First-principles data

| compound | space group | functional | remark | result |
|---|---|---|---|---|
| TaSb | No. 198 | DFT-HSE06 | - | density of electronic states g(E) within roughly 0.2 eV on either side of the Fermi level 0.548 states/eV per atom; shear modulus (VRH average) 73.22 GPa; Young's modulus E in the Hill approximation 190.9 GPa; stiffness matrix element C11 262.5 GPa; stiffness matrix element C12 112.2 GPa; stiffness matrix element C44 71.93 GPa |
| Ag2CuIn | No. 123 | DFT-HSE06 | - | density of electronic states g(E) within roughly 0.2 eV on either side of the Fermi level 0.230 states/eV per atom; average v_F 14.47 10⁵ m/s |
| Ta5V | No. 164 | DFT-HSE06 | doubtful | density of electronic states g(E) within roughly 0.2 eV on either side of the Fermi level 1.133 states/eV per atom |
| ZrNb2Si2 | P4/mbm | DFT-PBEsol | - | density of electronic states g(E) within roughly 0.2 eV on either side of the Fermi level 0.268 states/eV per atom; shear modulus (VRH average) 120.6 GPa; Young's modulus E in the Hill approximation 296.6 GPa; stiffness matrix element C11 364.4 GPa; stiffness matrix element C12 92.23 GPa; stiffness matrix element C13 109.2 GPa |